monoclinic hafnium(IV) oxide, W replacing Hf adjacent to a Hf vacancy
functional: hybrid DFT (HSE06)
remark: W_Hf–v_Hf(-4) may not be converged; W_Hf–v_Hf can rearrange into a lower defect; v_Hf(-4) may not be converged
binding energy ((W(Hf)–V(Hf))⁻⁴ formed from W(Hf)⁰ + V(Hf)⁻⁴, positive = bound): 0.19 eV